Calculated properties

Hf3N2O3 (Cmcm) (300 K) was studied in r2SCAN, where its phonon frequency below which 50% of the heat is carried equals 59 cm^-1 and its phonon frequency below which 90% of the heat is carried equals 167 cm^-1. Within r2SCAN, Au3Ho3Sb4 (I-43d) (600 K) is found to have a phonon frequency below which 50% of the heat is carried of 25 cm^-1 and a phonon frequency below which 90% of the heat is carried of 68 cm^-1. MgS2Zn (I-42d) (600 K) was studied in r2SCAN, where its phonon frequency below which 50% of the heat is carried equals 44 cm^-1 and its phonon frequency below which 90% of the heat is carried equals 124 cm^-1. Ga2N4Sr3 (C2/c) (600 K) was studied in r2SCAN, where its phonon frequency below which 50% of the heat is carried equals 55 cm^-1 and its phonon frequency below which 90% of the heat is carried equals 167 cm^-1. Nd2NiO4 (P42/ncm) (300 K) was studied in r²SCAN+U, where its phonon frequency below which 50% of the heat is carried equals 60 cm^-1 and its phonon frequency below which 90% of the heat is carried equals 254 cm^-1. Cr(SeO3)F (P-1) (at 600 K) was studied in r²SCAN+U, where its phonon frequency below which 50% of the heat is carried equals 66 cm^-1 and its phonon frequency below which 90% of the heat is carried equals 271 cm^-1. Within r2SCAN, open-framework Si (Si24) (Cmcm) (at 300 K) is found to have a phonon frequency below which 50% of the heat is carried of 85 cm^-1 and a phonon frequency below which 90% of the heat is carried of 199 cm^-1. Within r²SCAN+rVV10, Bi3Ca8Sb3 (C2) (300 K) is found to have a phonon frequency below which 50% of the heat is carried of 30 cm^-1 and a phonon frequency below which 90% of the heat is carried of 71 cm^-1.